DFT results

formula & symmetry & method & remark & ΔE_f [eV/atom] & experiment \\
\hline
CdNiFe15Ge7O32 & Cm & r²SCAN+U & - & -1.7 & - \\
Se₃Sr₄Te & I4/mmm, no. 139 & r2SCAN meta-GGA & - & -2.3 & - \\
B₈Pb₂Sc₂Zr₃ & P-6m2, no. 187 & r2SCAN meta-GGA & - & -0.8 & - \\
Ti4WN5 & I4/mmm & MACE-MPA-0 (machine-learned potential) & - & -1.4 & - \\
CaNi₂O₄ & C2/c, no. 15 & r²SCAN+U & - & -1.6 & - \\
AgB₂F₈Na & R-3, no. 148 & r2SCAN meta-GGA & - & -2.8 & - \\
C₄SiTiV₂ & P3m1, no. 156 & DFT-LDA & doubtful: it includes the strain energy of another functional's geometry & 0.1 & - \\
BrCN & P4/nmm, no. 129 & r²SCAN+rVV10 & - & 0.4 & BrCN (Pmmn): formation enthalpy 32.5 kcal/mol, or 0.47 eV/atom (298 K, alkaline hydrolysis calorimetry) \\